First-principles data

r²SCAN predicts that CaScB$_{4}$ in P6/mmm, hexagonal has a worst-axis ρ$_{0λ}$ of 134 ×10⁻¹⁶ Ω m². PET-MAD-S 1.6 (machine-learned potential) predicts that Mg$_{14}$YSc in P4/mmm, tetragonal has a G$_{Hill}$ of 14.20 GPa, a Young's modulus (Voigt–Reuss–Hill average) of 37.47 GPa, a C$_{11}$ of 59.54 GPa, a C$_{12}$ of 24.07 GPa, a C$_{13}$ of 36.61 GPa and a C$_{33}$ of 33.81 GPa.